DFT results

Crystal; Space group; Method; Remark; Result
In6BP4As3; No. 160; PET-OMat-S (machine-learned potential); -; "unit cell volume (hexagonal axes) 1075 Å³; number of formula units Z 3; volume per atom 25.61 Å³"
CoNi3Si4; R3; MACE-MPA-0 (machine-learned potential); -; "volume of the unit cell (hexagonal axes) 265.2 Å³; number of formula units Z 3"
Ba12Ag2Au5 intermetallic; No. 12; DFT (r2SCAN); -; unit cell volume (Z = 2) 1733 Å³
Nb2W3Mo4 intermetallic; No. 164; DFT-PBEsol; -; "cell volume V (Z = 1) 142.8 Å³; volume per atom 15.86 Å³"
BaMoAgP3 (barium molybdenum silver phosphide); No. 123; DFT (r2SCAN); -; "cell volume V 252.1 Å³; number of formula units Z 2; volume per atom 21.01 Å³"
TiSiO4 (titanium orthosilicate); No. 4; SevenNet-0 (machine-learned potential); -; "cell volume V 448.0 Å³; number of formula units Z 4"
Hf3ZrNi4Ga2BiSb; No. 5; DFT (r2SCAN); -; "volume of the conventional unit cell 431.6 Å³; number of atoms in the cell 24"
ordered Sr0.25Ca0.75PdAg; No. 25; HSE12; -; "unit cell volume (12 atoms) 252.8 Å³; volume per atom 21.06 Å³"
Ag3Al5 intermetallic; No. 8; hybrid DFT (HSE06); -; cell volume V (Z = 2) 266.3 Å³
Na2GaH5; P4/mmm; PET-OMAD-S (machine-learned potential); -; "cell volume V (8 atoms) 96.30 Å³; volume per atom 12.04 Å³"
zinc-blende ZnS; -; PW91; -; cell volume V (Z = 4) 160.3 Å³
Ag3Au2Zn4; C2/m; DFT (r2SCAN); -; "conventional cell volume 283.1 Å³; number of atoms in the cell 18"
MnPtNi2; C2/m; DFT (r2SCAN); -; "cell volume 100.4 Å³; number of atoms in the cell 8"
Al2AsSb; No. 115; DFT-PBE; -; "unit-cell volume 214.1 Å³; number of formula units Z 2"
MnNi3Al4 intermetallic; No. 166; DFT (r2SCAN); -; "unit-cell volume (hexagonal axes) 340.3 Å³; number of atoms in the cell 24"
ZnHg4S2Se3; I-4m2; SevenNet-l3i5 (machine-learned potential); -; "cell volume V 553.4 Å³; number of formula units Z 2"
Os2B3; P63/mmc; PET-MAD-S 1.6 (machine-learned potential); -; "cell volume V 95.73 Å³; number of formula units Z 2"
LaScIn2O6 (lanthanum scandium indium oxide); No. 148; DFT-PBEsol; -; "unit cell volume (hexagonal axes) 448.5 Å³; number of formula units Z 3; volume per atom 14.95 Å³"
double perovskite strontium aluminum tantalate; -; hybrid DFT (HSE06); -; "unit-cell volume (40 atoms) 470.8 Å³; volume per atom 11.77 Å³"
W5Pt; Cmmm; hybrid DFT (HSE06); -; "volume of the unit cell 188.8 Å³; number of atoms in the cell 12; volume per atom 15.73 Å³"
AlB2-type manganese diboride; No. 191; TM; not the ground state; "unit cell volume 22.20 Å³; number of formula units Z 1; volume per atom 7.401 Å³"
lithium niobite (LiNbO2); -; r2SCAN+rVV10; -; "unit cell volume 75.52 Å³; number of formula units Z 2"
Fe5PtPdNi3 intermetallic; No. 38; DFT-PBEsol; -; "volume of the conventional unit cell 236.2 Å³; number of formula units Z 2; volume per atom 11.81 Å³"
FeSn2 (iron distannide); No. 123; PET-OMat-S (machine-learned potential); -; conventional cell volume (Z = 1) 61.25 Å³